G₀W₀@r2SCAN predicts that cubic Mg2PdSb (F-43m) has an excited-electron lifetime at 2 eV from one-shot GW of 7.2 fs, a λ_IMFP of electrons at an energy of 2 eV (G0W0) of 6.6 nm, a λ_IMFP of electrons at an energy of 5 eV (G0W0) of 1.8 nm, a τ_h at 2 eV (G₀W₀) of 8.0 fs and a hole λ_inel (2 eV, G₀W₀) of 4.3 nm.

r²SCAN gives tetragonal SrRuRhB2 (I-4m2) a volume-normalized absorption cross section of a small nanosphere in water (400–700 nm) of 13 μm²/μm³ and a volume-normalized absorption cross section of a small nanosphere in water (700–1350 nm) of 7.4 μm²/μm³.

r²SCAN gives rhombohedral Ba2Re6S11 (R-3c) a Re NQCC (absolute value) of 454 MHz and a position of the highest-frequency peak in the rhenium NQR spectrum of 127 MHz.

r²SCAN gives monoclinic Zr2TiNi3PdAs4 (Pm) a shortest Ni–As distance of 2.35 Å, a shortest Pd–As distance of 2.51 Å, a shortest Ti–As distance of 2.51 Å and a shortest Zr–As distance of 2.73 Å.

WC gives tetragonal Zr2AgNi3In2 (P-4m2) a density of states within about 0.2 eV of the Fermi energy of 0.667 states/eV per atom.

r2SCAN with HSE06 band edges predicts that Mg3Al2Si3O12 (Ia-3d) (remark: only lower bounds) has a p-type Fermi-level pinning energy relative to the valence band maximum of 1.76 eV and an n-type pinning energy below the conduction band minimum of 1.76 eV.

r2SCAN+rVV10 predicts that monoclinic InGeS3 (C2/m) has a stiffness matrix element C44 of 21.0 GPa, a stiffness matrix element C55 of 18.1 GPa, a stiffness matrix element C66 of 18.4 GPa, a stiffness matrix element C15 of 14.1 GPa, a stiffness matrix element C25 of 7.3 GPa and a stiffness matrix element C35 of -2.2 GPa.

r²SCAN predicts that monoclinic NiPd2Sb4 (C2/m) has an incompressibility of 94 GPa.

r2SCAN+rVV10 with HSE06 band edges gives N on Te's site in CsHoZnTe3 (Cmcm) (site 8f at 0 0.38 0.56, in the growth that favours it most) (remark: further charges may be stable) a formation energy (charge +1, Fermi level at VBM) of 2.18 eV and a formation energy (charge -1, Fermi level at VBM) of 2.44 eV.

mBEEF predicts that cubic CaLaAgGa (F-43m) (on the lattice of CaLaCuGa) has a density of states within about 0.2 eV of the Fermi energy of 0.618 states/eV per atom and a mean Fermi velocity ⟨v_F⟩ of 4.714 10⁵ m/s.

r2SCAN+U gives rhombohedral Li3Cr4O8 (R-3m) a shortest Cr–O distance of 1.92 Å and a shortest Li–O distance of 2.13 Å.

PBEsol gives Ag5Al (P4/mmm) (-0.75% uniaxial strain along [100]) a lowest optical-branch frequency at the BZ center (negative for an imaginary mode) of 57.48 cm^-1.

r2SCAN with HSE06 band edges predicts that an O-site vacancy (V_O) in monoclinic LiPrO2 (P21/c) (site 4e at 0.07 0.63 0.8) has a ZPL (h⁺ capture at q = +1) of 2.84 eV, a lattice reorganization energy λ (h⁺ capture, initial q = +1) of 0.89 eV, a mean energy of the phonons coupled to hole capture by a centre of charge +1 of 51 meV, a Huang–Rhys factor (lower bound) for hole capture in the +1 charge state of 17.3, a crossing-point barrier for nonradiative multiphonon hole capture by the center in charge state +1 of 1.06 eV and a PL band maximum ħω_max for radiative capture of a VBM hole in charge state +1 of 1.95 eV.

r²SCAN predicts that Y4Nb2In3C3 (C2/c) has a density of states at the Fermi level of 0.39 per eV per atom.

r2SCAN+rVV10 gives monoclinic Ba2CdBr6 (P21/c) a c_v at 298 K of 0.254 J g⁻¹ K⁻¹.

r2SCAN+U gives monoclinic LaV(PO4)2 (C2/m) a hole effective mass along [010] of 4.2 m_0 and a m_h* (8° from a) of 11 m_0.